DFT results

When PbHfF6 (space group Fm-3m) is calculated with r2SCAN, the unit cell volume (32 atoms) is 709.4 Å³. We ran OFR2 on alpha-SnSe and found that its unit cell volume (Z = 4) is 212.2 Å³ and its volume per atom is 26.52 Å³. We ran r²SCAN+rVV10 on TlGeTe$_2$ (space group P2$_1$/c) and found that its unit cell volume (32 atoms) is 1127 Å³ and its volume per atom is 35.21 Å³. We ran r2SCAN on half-Heusler TiPtGe (space group F-43m) and found that its unit cell volume is 210.6 Å³, its number of atoms in the cell is 12 and its volume per atom is 17.55 Å³. When La$_5$As$_4$Bi (space group I4/mmm) is calculated with r2SCAN, the unit cell volume is 623.6 Å³ and the number of formula units Z is 2. We ran PBEsol on Zn8SO7 (space group P3m1) and found that its unit cell volume (Z = 1) is 200.7 Å³. We ran r²SCAN+SOC on ScIn$_2$S$_4$ (space group Imma) and found that its unit cell volume is 653.1 Å³, its number of formula units Z is 4 and its volume per atom is 23.32 Å³. When Fr$_3$NaBrCl$_3$ (space group Amm2) is calculated with r2SCAN, the unit cell volume (Z = 2) is 656.0 Å³. We ran r²SCAN+D3(BJ) on SrBr$_2$ (space group R$\bar{3}$m) and found that its unit cell volume (hexagonal axes, Z = 6) is 657.1 Å³ and its volume per atom is 36.50 Å³. We ran r2SCAN on MgLaCuZn (space group F-43m) and found that its unit cell volume (Z = 4) is 337.3 Å³ and its volume per atom is 21.08 Å³. When Pb$_2$Zn$_2$SeTe$_3$ (space group P$\bar{4}$m2) is calculated with LDA, the unit cell volume is 256.5 Å³, the number of formula units Z is 1 and the volume per atom is 32.06 Å³. We ran r2SCAN on GdIrGe (space group Pnma) and found that its unit cell volume is 228.5 Å³ and its number of formula units Z is 4. We ran r2SCAN on GdGaWO$_6$ (space group P$\bar{1}$) and found that its unit cell volume (Z = 2) is 219.2 Å³. We ran r²SCAN+rVV10 on Au$_2$SnMoS$_6$ (space group P1) and found that its unit cell volume is 1814 Å³ and its number of formula units Z is 8. When TiW (space group P3m1) is calculated with PET-OMAD-S (machine-learned potential), the unit cell volume (Z = 3) is 97.47 Å³. When Mg$_{12}$Bi$_7$Sb (space group R$\bar{3}$) is calculated with r2SCAN, the unit cell volume (hexagonal axes, Z = 3) is 1882 Å³ and the volume per atom is 31.36 Å³. We ran r2SCAN on Ta$_7$Al (space group Im$\bar{3}$m) and found that its unit cell volume is 283.2 Å³ and its number of formula units Z is 2. We ran PBEsol on Bi$_4$O$_4$TeS (space group Cmmm) and found that its unit cell volume is 374.5 Å³ and its number of formula units Z is 2. We ran optB86b-vdW on GaIn$_2$Sb$_2$As (space group P3m1) and found that its unit cell volume is 188.7 Å³, its number of formula units Z is 1 and its volume per atom is 31.45 Å³. When ordered CaTe$_{0.5}$Se$_{0.5}$ (space group P4/mmm) is calculated with LDA, the unit cell volume (4 atoms) is 109.6 Å³. When MoSbF$_8$ (space group C2/m) is calculated with r²SCAN+U, the unit cell volume (20 atoms) is 268.2 Å³ and the volume per atom is 13.41 Å³. When MgAg$_2$GeSe$_4$ (space group I$\bar{4}$2m) is calculated with PBEsol, the unit cell volume is 405.3 Å³, the number of atoms in the cell is 16 and the volume per atom is 25.33 Å³. When Cs$_2$SnCl$_6$ (space group I4/mmm) is calculated with r²SCAN+rVV10, the unit cell volume is 543.8 Å³, the number of formula units Z is 2 and the volume per atom is 30.21 Å³. We ran rev-vdW-DF2 on Sc$_3$Pd$_2$In$_4$ (space group P$\bar{6}$) and found that its unit cell volume (Z = 1) is 185.0 Å³.